Simulation summary

| Formula | Space group | Functional | Remark | Mixing energy relative to CaZnO₂ and CaZnS₂ in the Pmmn structure [meV atom⁻¹] |
|---|---|---|---|---|
| Ca₂Zn₂S₃O | Pmm2 | optB88-vdW+U | doubtful: it includes the strain energy of another functional's geometry | 110.2 |